Computed values

hexagonal AuCu₆Ge (P6̄m2)
functional: DFT-r2SCAN
unit cell volume: 101.9 Å³
number of formula units Z: 1

monoclinic TmDyCs₂Se₄ (P2/m)
functional: r2SCAN+rVV10
cell volume (Z = 1): 250.7 Å³

monoclinic Si₂Te₃S (Cm)
functional: r2SCAN+D4
volume of the unit cell: 402.1 Å³
number of formula units Z: 2

tetragonal Cu₄Ca₄Sb₃As (I4mm)
functional: DFT (LDA)
volume of the unit cell: 493.0 Å³
number of formula units Z: 2

trigonal ZnBa₃Sb₂O₉ (P3̄m1)
functional: DFT-r2SCAN
unit cell volume: 205.5 Å³
number of formula units Z: 1
volume per atom: 13.70 Å³

InGa2B2As5 (Imm2)
functional: PET-MAD-S 1.6 (machine-learned potential)
unit cell volume (20 atoms): 391.8 Å³

monoclinic GaSr₂Te₄ (P2₁/m)
functional: PET-OMAD-S (machine-learned potential)
cell volume V (14 atoms): 452.0 Å³

NaTl-type LiZn (Fd-3m)
functional: DFT (LDA)
cell volume V (16 atoms): 211.1 Å³